Computed values

Compound, Space group, Method, Lowest optical phonon frequency at Γ (imaginary shown as negative) [cm-1]
hafnium disilicide (HfSi₂), "P6₂22, No. 180", HSE06 hybrid DFT, 103.4